DFT results

monoclinic RuRbS2 (#15) was studied in r²SCAN, where its unit cell volume equals 425.9 Å³, its number of formula units Z equals 4 and its volume per atom equals 26.62 Å³.
trigonal W2MoO9 (#164) was studied in PBE, where its unit cell volume equals 169.0 Å³, its number of atoms in the cell equals 12 and its volume per atom equals 14.08 Å³.
Within r²SCAN, CaIn2As2 (R-3m) is found to have a unit cell volume (hexagonal axes) of 403.2 Å³ and a number of atoms in the cell of 15.
Within r²SCAN, tetragonal Ga3Pd4CaSr2 (#115) is found to have a unit cell volume of 214.8 Å³ and a number of atoms in the cell of 10.
orthorhombic AuPd4 (#71) was studied in r²SCAN, where its unit cell volume equals 154.3 Å³ and its number of atoms in the cell equals 10.
Within r2SCAN+U, monoclinic AuCrS2O8 (#12) is found to have a unit cell volume of 339.6 Å³ and a number of atoms in the cell of 24.
hexagonal PtBaS3 (#194) was studied in r2SCAN+rVV10, where its unit cell volume (10 atoms) equals 233.0 Å³.
LaHfN2 (P4/mmm) was studied in PET-OMat-S (machine-learned potential), where its unit cell volume (4 atoms) equals 59.96 Å³ and its volume per atom equals 14.99 Å³.